| compound | space group | method | energy above hull [meV/atom] | cohesive energy [eV/atom] | states at Fermi level [per eV per atom] | unenhanced Sommerfeld coefficient [mJ/(mol K²)] | density [g/cm³] |
|---|---|---|---|---|---|---|---|
| MgNi14Cu | Amm2 | DFT-r2SCAN | 59 | 4.39 | 1.03 | 38.7 | 8.68 |